First-principles data

When tetragonal MgIn4 [#87] is calculated with DFT-r2SCAN, the incompressibility is 44 GPa. We ran DFT-PBEsol on hexagonal NaCuF2 [#194] (remark: without LO-TO splitting) and found that its top zone-centre optical mode is 337 cm⁻¹.